First-principles data

When cubic WNiBa₂O₆ [Fm-3m, #225] is calculated with spin-polarised G0W0@HSE06 (with r2SCAN+U's spin-orbit coupling added), the splitting between majority- and minority-spin CBMs (HSE06-based G0W0, SOC included) is 0.00 eV, the fundamental gap from one-shot GW on top of HSE06 including spin–orbit effects is 4.94 eV and the offset of the lowest unoccupied d level above the conduction band edge from HSE06-based G₀W₀ including spin-orbit coupling is 0.00 eV.